The (100) surface of Cu6TiVSe8 (F-43m) was studied in r²SCAN, where its surface energy equals 0.45 J/m2.

AlYGeO₅ (Pbam) (300 K) was studied in r²SCAN, where its lattice thermal conductivity within one 100 nm grain (a) equals 5.4 W/(m K), its lattice thermal conductivity within one 100 nm grain (b) equals 7.0 W/(m K) and its lattice thermal conductivity within one 100 nm grain (c) equals 7.7 W/(m K).

Within mTASK, HgPtTaLi (F-43m) is found to have a mean electron effective mass of 3.44 m_e.

Within WC, Ta7Co6 (R-3m) is found to have a density of states within about 0.4 eV of the Fermi level of 1.053 states/eV per atom.

Within r2SCAN with HSE06 band edges, Va_V in VBa₂N₃ (Cmce) (remark: further charges may be stable) is found to have a unpaired electrons (charge +3) of 0.00, a unpaired electrons (charge +1) of 0.00 and a unpaired electrons (charge -2) of 1.

P-type transport in cubic perovskite SrCsF₃ was studied in r2SCAN+SOC, where its Seebeck coefficient at 300 K (doping 1e+18 per cm³) equals 842 μV/K, its Seebeck coefficient at 300 K (doping 1e+19 per cm³) equals 643 μV/K, its Seebeck coefficient at 300 K (doping 1e+20 per cm³) equals 446 μV/K and its Seebeck coefficient at 300 K (doping 1e+21 per cm³) equals 252 μV/K.

Within r²SCAN, Sr5SnSi2 (I4/mcm) is found to have an electrons per atom (filled shells, Sn 5s) of 1.7, a band centre from the Fermi level (filled shells, Sn 5s) of -6.60 eV, an electrons per atom (filled shells, Sn 5p) of 4.4, a band centre from the Fermi level (filled shells, Sn 5p) of -1.11 eV, an electrons per atom (filled shells, Si 3p) of 4.1 and a band centre from the Fermi level (filled shells, Si 3p) of -1.40 eV.

orthorhombic BeSiN₂ (Pna2₁) was studied in r²SCAN, where its highest phonon frequency equals 1105 cm-1, its highest longitudinal phonon frequency at gamma equals 1105 cm-1, its mean phonon frequency equals 632 cm-1, its Debye temperature of the mean phonon frequency equals 1212 K, its widest phonon gap equals 0 cm-1 and its zero point energy equals 117.5 meV/atom.

Within r²SCAN, a Ga₂PtTi₃(100) slab (P4/mmm) (top layer half a plane of PtGa₂, then 3 Ti) is found to have an outer atoms move out from slab middle (Ga) of -0.09 Å and an outer atoms move out from slab middle (Pt) of 0.20 Å.

KRbS (Pnma) was studied in r2SCAN+rVV10 and r2SCAN, where its strongest infrared line equals 177 cm-1, its strongest infrared line's intensity equals 141 km/mol, its total infrared intensity equals 509 km/mol and its highest polar longitudinal frequency equals 248 cm-1.

Within r2SCAN+rVV10, (SiO₂)₀.₈₆₄(B₂O₃)₀.₁₃₆ glass (remark: a learned potential made the glass) is found to have a longitudinal speed of sound of 5.63 km/s and a transverse speed of sound of 3.34 km/s.

Within r2SCAN+U, NiRb₂F₄ (I4/mmm) (remark: without LO-TO splitting) is found to have a highest zone-center phonon frequency of 389 cm-1.